Calculated properties

crystal, symmetry, system, theory, remark, result
Cs5AuBi2, #166, -, r²SCAN shifted to the HSE06 gap+SOC, -, refractive index at 589 nm (across c) 3.06; refractive index at 589 nm (along c) 3.99
ordered La3SbSe1.5S0.5, #12, -, r²SCAN+rVV10, -, nearest neighbours (La–S) 2.98 Å; nearest neighbours (La–Se) 3.04 Å; nearest neighbours (La–Sb) 3.15 Å
CuHg2GaS4, #121, -, HSE06, -, volume 22.3 Å³ per atom
Hg2Ni3O8, #12, "(201) surface, on: cation", r²SCAN+U, with the NH3 split, adsorption energy of NH3 on a metal or metalloid ion -1.38 eV
GdCuHg30Se8S24, Cm, -, r²SCAN+rVV10, the magnetic order is undecided, largest atomic moment 6.97 μB; magnetisation 0.05 T; lead of parallel spins over the best other order 0.0 meV per magnetic atom
In3SnSe6, #11, -, r²SCAN+rVV10, -, formation energy -0.55 eV per atom
Nb3Pt in contact with ZnO(10-10), -, -, r²SCAN with HSE06 band edges, this method failed its lab check, electron barrier -0.04 eV; hole barrier 2.54 eV
KPbLaCl6, #102, -, r²SCAN+rVV10, -, energy above hull 104 meV/atom; cohesive energy 3.98 eV/atom; density 3.25 g/cm³; formation energy with spin-orbit coupling -2.153 eV/atom
ReGe2, #12, -, r2SCAN, with spin-orbit coupling, energy above competing phases 55 meV/atom
Ta3NbMo3Pt, #47, -, PBEsol, -, volume 16.3 Å³ per atom
Y2SnTe4, #12, -, r²SCAN+rVV10, -, rms displacement along one axis at 298 K (Y) 0.115 Å; rms displacement along one axis at 298 K (Sn) 0.138 Å; rms displacement along one axis at 298 K (Te) 0.113 Å
MgNi2RhN, P4/mmm, -, r2SCAN, -, mean Bader basin volume (Mg) 5.3 Å³; mean Bader basin volume (Ni) 13.0 Å³; mean Bader basin volume (Rh) 18.9 Å³; mean Bader basin volume (N) 7.8 Å³
K3CdBr5, I4/mcm, -, r²SCAN+rVV10, -, electron mass (in the ab plane) 0.49 m_e; electron mass (along c) 0.44 m_e
CuBSeS, #9, -, r²SCAN+SOC, -, undoped Seebeck coefficient (900 K) -258 μV/K
PtAsTe4, #12, -, r²SCAN+rVV10, -, shear modulus 20.6 GPa; Young's modulus 55.1 GPa; Poisson ratio 0.34; density 8.25 g/cm³; hydrostatic bulk modulus 52.3 GPa; universal anisotropy index 3.4
BaNiSn3, #107, -, PBEsol+SOC, -, phonon-limited resistivity at 300 K 20.0 μΩ cm
PbBrI, #166, -, LDA (VWN), -, theoretical band gap 1.86 eV
Ag2CuSbTe4, #121, +2% uniaxial strain along [100], r2SCAN, -, lowest optical phonon at the zone centre (negative if imaginary) 36.99 cm⁻¹
K5Pr4Si4O16F, I-4, at 300 K, r2SCAN, -, lattice thermal conductivity 2.2 W/(m K); isotopically pure lattice thermal conductivity 2.2 W/(m K); lattice thermal conductivity in 100 nm grains 1.7 W/(m K); lattice thermal diffusivity 0.98 mm²/s; isochoric heat capacity 2.21 MJ/(m³ K); heat capacity weighted anharmonic linewidth percent of frequency 2.2
NiRhZnIn, #216, -, r2SCAN, -, absorption of a small sphere in water (400 to 700 nm) 24 μm²/μm³; absorption of a small sphere in water (700 to 1350 nm) 7.1 μm²/μm³
Cs2CuHgF6, #139, -, r²SCAN+U, -, magnetic moment 0.10 μB per atom
BaPtCuZn, R3m, -, r2SCAN, -, theoretical band gap 0.00 eV
AgAlGeO4, I-4, electrons, HSE06+SOC, -, Seebeck coefficient at 300 K (doping 1e+18 per cm³) -379 μV/K; Seebeck coefficient at 300 K (doping 1e+19 per cm³) -191 μV/K; Seebeck coefficient at 300 K (doping 1e+20 per cm³) -57 μV/K
Tl2ErF5, #71, -, r2SCAN, -, hole mass (along c) 1.1 m_e; hole mass (along a) 2.5 m_e; hole mass (along b) 5.8 m_e